Crystal & Symmetry & Theory & C$_v$(50 K) [J/(mol K)] & C$_v$(100 K) [J/(mol K)] & C$_v$(200 K) [J/(mol K)] & C$_v$(298 K) [J/(mol K)] & C$_v$(600 K) [J/(mol K)] & C$_v$(1000 K) [J/(mol K)] \\
\hline
Fe2NiSi & F-43m & r2SCAN meta-GGA & 10.4 & 42.0 & 77.2 & 88.4 & 96.8 & 98.8 \\
CuAl2CrTi2S8 & Cm & r2SCAN meta-GGA & 45 & 144 & 263 & 305 & 337 & 344 \\
monoclinic Cr$_2$MnSe$_4$ & C2/m, #12 & r2SCAN meta-GGA & 46.2 & 109.9 & 152.6 & 164.5 & 172.2 & 173.6 \\
BiCuO3 & P21/c & r2SCAN meta-GGA & 23.0 & 46.5 & 80.0 & 98.5 & 117.0 & 121.5 \\
tetragonal Cs$_3$TaO$_8$ & I$\bar{4}$2m, #121 & r2SCAN meta-GGA & 92 & 145 & 208 & 241 & 280 & 292 \\
Na2PtC2 & P-3m1 & r2SCAN meta-GGA & 30.5 & 61.0 & 89.0 & 101.0 & 114.0 & 119.5 \\
monoclinic ZrTlF$_5$ & P2$_1$/c, #14 & r2SCAN meta-GGA & 44.8 & 83.3 & 130.2 & 150.5 & 168.0 & 172.2 \\
Ga8BiAs7 & F-43m & r2SCAN meta-GGA & 117 & 245 & 346 & 373 & 392 & 397 \\
orthorhombic CH$_3$CsN$_2$O & P2$_1$2$_1$2$_1$, #19 & r2SCAN+rVV10 & 35.2 & 57.6 & 77.6 & 96.0 & 136.0 & 161.6 \\
rhombohedral Mn$_3$LaBa$_4$O$_{12}$ & R$\bar{3}$m, #166 & r2SCAN+U & 106 & 214 & 346 & 412 & 472 & 490 \\
tetragonal Au$_4$Cr & I4/m, #87 & r2SCAN meta-GGA & 66.0 & 102.0 & 118.0 & 121.5 & 124.0 & 124.5 \\
pyrochlore Ir$_2$In$_2$O$_7$ & - & r2SCAN meta-GGA & 43 & 100 & 174 & 213 & 255 & 267 \\